Simulation summary

We ran DFT (r2SCAN) on cubic LiSnSb (F-43m) (wavelength: 250, thickness: 10) and found that its redness a* is 0.00, its yellowness b* is 1, its chroma C* is 1, its share of sunlight that a flat surface absorbs is 13 %, its share of daylight that a film 10 nm thick passes is 20 % and its width of the hyperbolic range of photon energy is 0.00 eV.

We ran DFT (PBEsol) on SrCu2Ga (R-3m) (wavelength: 555, thickness: 10) and found that its redness a* is -3, its yellowness b* is 12, its chroma C* is 12, its share of sunlight that a flat surface absorbs is 33 %, its transmittance of daylight through a film 10 nm thick is 50 % and its width of the hyperbolic range of photon energy is 0.00 eV.

We ran DFT (PBEsol) on PdAl2 (Fm-3m) (wavelength: 633, thickness: 10) and found that its redness a* is -6, its yellowness b* is 54, its chroma C* is 54, its share of sunlight that a flat surface absorbs is 20 %, its transmittance of daylight through a film 10 nm thick is 64 % and its width of the hyperbolic range of photon energy is 0.00 eV.

When rhombohedral Sn2NbS2 (R3m) (wavelength: 633, thickness: 10) is calculated with DFT (r2SCAN), the redness a* is -2, the yellowness b* is 7, the chroma C* is 7, the share of sunlight that a flat surface absorbs is 35 %, the transmittance of daylight through a film 10 nm thick is 31 % and the width of the hyperbolic range of photon energy is 0.09 eV.

We ran DFT (PBEsol) on CaY2Te3 (Immm) (wavelength: 633, thickness: 200) and found that its redness a* is -2, its yellowness b* is -11, its chroma C* is 11, its share of sunlight that a flat surface absorbs is 56 %, its transmittance of daylight through a film 200 nm thick is 4 % and its width of the hyperbolic range of photon energy is 0.00 eV.

We ran DFT (r2SCAN) on rhombohedral Li3BaCu2Si2 (R-3m) (wavelength: 633, thickness: 10) and found that its redness a* is -14, its yellowness b* is 23, its chroma C* is 27, its share of sunlight that a flat surface absorbs is 48 %, its transmittance of daylight through a film 10 nm thick is 46 % and its width of the hyperbolic range of photon energy is 0.61 eV.

When tetragonal Na2SnBi (P4/mmm) (wavelength: 633, thickness: 10) is calculated with DFT (PBEsol), the redness a* is -2, the yellowness b* is -1, the chroma C* is 3, the share of sunlight that a flat surface absorbs is 23 % and the width of the hyperbolic range of photon energy is 0.75 eV.

We ran DFT (PBEsol) on cubic NaSrAu2 (Fm-3m) (wavelength: 633, thickness: 10) and found that its redness a* is -8, its yellowness b* is -15, its chroma C* is 17, its share of sunlight that a flat surface absorbs is 45 %, its transmittance of daylight through a film 10 nm thick is 31 % and its width of the hyperbolic range of photon energy is 0.00 eV.

We ran DFT (PBEsol) on PbIn2Zr2O4 (P-3m1) (wavelength: 633, thickness: 10) and found that its redness a* is 7, its yellowness b* is 0.00, its chroma C* is 7, its share of sunlight that a flat surface absorbs is 36 %, its transmittance of daylight through a film 10 nm thick is 60 % and its width of the hyperbolic range of photon energy is 1.61 eV.

When tetragonal SrNb2O5 (I41/amd) (wavelength: 633, thickness: 10) is calculated with DFT (PBEsol), the redness a* is 44, the yellowness b* is 23, the chroma C* is 50, the share of sunlight that a flat surface absorbs is 48 %, the transmittance of daylight through a film 10 nm thick is 82 % and the width of the hyperbolic range of photon energy is 0.45 eV.

We ran DFT (PBEsol) on cubic PdBeSi (F-43m) (wavelength: 532, thickness: 10) and found that its redness a* is -6, its yellowness b* is 20, its chroma C* is 21, its share of sunlight that a flat surface absorbs is 15 %, its transmittance of daylight through a film 10 nm thick is 59 % and its width of the hyperbolic range of photon energy is 0.00 eV.

We ran DFT (PBEsol) on orthorhombic RaBaCu4As4 (Cmmm) (wavelength: 633, thickness: 10) and found that its redness a* is 0.00, its yellowness b* is 3, its chroma C* is 3, its share of sunlight that a flat surface absorbs is 49 %, its transmittance of daylight through a film 10 nm thick is 50 % and its width of the hyperbolic range of photon energy is 0.26 eV.

When triclinic Na7CdBC57 (P1) (wavelength: 633, thickness: 10) is calculated with DFT (PBEsol), the redness a* is 38, the yellowness b* is -14, the chroma C* is 41, the share of sunlight that a flat surface absorbs is 56 %, the transmittance of daylight through a film 10 nm thick is 93 % and the width of the hyperbolic range of photon energy is 1.34 eV.

When NaHg (Cmmm) (wavelength: 800, thickness: 10) is calculated with DFT (PBEsol), the redness a* is 0.00, the yellowness b* is 1, the chroma C* is 1, the share of sunlight that a flat surface absorbs is 26 %, the transmittance of daylight through a film 10 nm thick is 39 % and the width of the hyperbolic range of photon energy is 0.13 eV.

When Cs7AuC58 (P2/m) (wavelength: 633, thickness: 10) is calculated with DFT (PBEsol), the redness a* is 8, the yellowness b* is -11, the chroma C* is 13, the share of sunlight that a flat surface absorbs is 62 %, the transmittance of daylight through a film 10 nm thick is 88 % and the width of the hyperbolic range of photon energy is 1.19 eV.